DFT results

LiTaN<sub>2</sub> (C2/c, No. 15)
functional: r2SCAN
hull distance: 9 meV/atom
energy of cohesion: 6.04 eV per atom
crystal density: 8.77 g cm⁻³
formation enthalpy with spin-orbit coupling: -1.264 eV per atom